Calculated properties

When Ce3CmV4O16 (C222) is calculated with r2SCAN+U, the valence band effective density of states N_v at 300 K is 6.3e+20 cm^-3 and the splitting between the top valence band and the next same-spin band is 0.00 eV.
We ran r2SCAN+U on KLaFeAmO6 (F-43m, #216) and found that its valence band effective density of states N_v at 300 K is 1.8e+20 cm^-3, its splitting between the top valence band and the next same-spin band is 0.17 eV and its magnitude of the VBM offset between spin channels is 0.93 eV.
We ran r2SCAN+rVV10 on KAgAuBr6 (P1, #1) and found that its valence band effective density of states N_v at 300 K is 2e+20 cm^-3, its splitting between the top valence band and the next same-spin band is 0.50 eV and its magnitude of the VBM offset between spin channels is 0.46 eV.
We ran r2SCAN+rVV10 on C12H12CuN10O2 (P2_1/c, #14) and found that its valence band effective density of states N_v at 300 K is 6.9e+20 cm^-3, its splitting between the top valence band and the next same-spin band is 0.00 eV and its magnitude of the VBM offset between spin channels is 0.29 eV.
We ran r²SCAN on GaAmTeO6 (P-31c, #163) and found that its valence band effective density of states N_v at 300 K is 9.2e+20 cm^-3, its splitting between the top valence band and the next same-spin band is 0.00 eV and its magnitude of the VBM offset between spin channels is 2.13 eV.
We ran r²SCAN on Na2AgHgF8 (P-1, #2) and found that its valence band effective density of states N_v at 300 K is 1.3e+21 cm^-3, its splitting between the top valence band and the next same-spin band is 0.60 eV and its magnitude of the VBM offset between spin channels is 0.62 eV.
When Rb2Pa2S5 (Cmce) is calculated with r2SCAN+rVV10, the valence band effective density of states N_v at 300 K is 1.2e+20 cm^-3, the splitting between the top valence band and the next same-spin band is 0.12 eV and the magnitude of the VBM offset between spin channels is 1.70 eV.
When NaCu2NpCl8 (P-1) is calculated with r2SCAN+rVV10, the valence band effective density of states N_v at 300 K is 1.5e+20 cm^-3, the splitting between the top valence band and the next same-spin band is 0.15 eV and the magnitude of the VBM offset between spin channels is 0.55 eV.
We ran r2SCAN+U on InV2O6 (C2) and found that its valence band effective density of states N_v at 300 K is 1.1e+21 cm^-3, its splitting between the top valence band and the next same-spin band is 1.29 eV and its magnitude of the VBM offset between spin channels is 1.39 eV.
When La3TiO6 (Cmc2_1, #36) is calculated with r2SCAN+U, the valence band effective density of states N_v at 300 K is 1.5e+21 cm^-3 and the splitting between the top valence band and the next same-spin band is 0.00 eV.
When K3CeCr2O8 (Cm, #8) is calculated with r2SCAN+U, the valence band effective density of states N_v at 300 K is 8.7e+20 cm^-3, the splitting between the top valence band and the next same-spin band is 0.07 eV and the magnitude of the VBM offset between spin channels is 2.18 eV.
When Fr2CuMnCl6 (I4/mmm, #139) is calculated with r2SCAN+U+rVV10, the valence band effective density of states N_v at 300 K is 5.2e+19 cm^-3, the splitting between the top valence band and the next same-spin band is 0.71 eV and the magnitude of the VBM offset between spin channels is 0.55 eV.